Simulation summary

At the PBE level, W2MoC3 [P-6m2] shows a unit cell volume (Z = 1) of 62.96 Å³. At the r2SCAN+U level, MgVO2 [I41/amd] shows a volume of the unit cell (16 atoms) of 155.5 Å³ and a volume per atom of 9.720 Å³. According to PET-OMat-S (machine-learned potential), Ge3Si3N8 [R3] has a unit cell volume (hexagonal axes, 42 atoms) of 448.4 Å³ and a volume per atom of 10.68 Å³. At the r2SCAN+rVV10 level, Tl3PO4 [P63] shows a unit cell volume of 297.4 Å³, a number of formula units Z of 2 and a volume per atom of 18.59 Å³. At the PBEsol level, Zr2Co4MgZn [Amm2] shows a cell volume V (16 atoms) of 218.7 Å³. According to LDA, orthorhombic GeS [Pnma] has a volume of the conventional unit cell (Z = 4) of 152.1 Å³. At the r²SCAN level, Ni2CrSe4 [P-1] shows a volume of the conventional unit cell (7 atoms) of 128.0 Å³ and a volume per atom of 18.28 Å³. According to revTPSS, sphalerite (ZnS) has a volume of the unit cell (8 atoms) of 158.6 Å³ and a volume per atom of 19.82 Å³. At the PBE level, Os2Rh [Cmcm] shows a conventional cell volume of 169.7 Å³ and a number of atoms in the cell of 12. According to r²SCAN, Hf4AlGeC2 [P-6m2] has a cell volume of 129.4 Å³, a number of atoms in the cell of 8 and a volume per atom of 16.18 Å³. At the LAK level, W2P3 [P-6m2] shows a unit cell volume of 79.53 Å³, a number of atoms in the cell of 5 and a volume per atom of 15.91 Å³. According to r2SCAN+U, ZnFeGe2O6 [P21/c] has a volume of the unit cell (40 atoms) of 471.2 Å³.